{"compound": "MnTiBr5", "space_group": "P-1, no. 2", "method": "r²SCAN+U+rVV10", "cell volume V (Z = 2) [Å³]": 389.6, "volume per atom [Å³]": 27.83}
{"compound": "La3Hf4N3", "space_group": "P21/c", "method": "DFT-r2SCAN", "unit cell volume [Å³]": 1551, "number of formula units Z": 8}
{"compound": "AgYScAl", "space_group": "F-43m, no. 216", "method": "DFT (LDA)", "unit cell volume [Å³]": 331.7, "number of formula units Z": 4}
{"compound": "silicon phosphide (SiP)", "space_group": "P6_3/mmc, no. 194", "method": "r²SCAN+rVV10", "volume of the unit cell [Å³]": 165.0, "number of formula units Z": 4}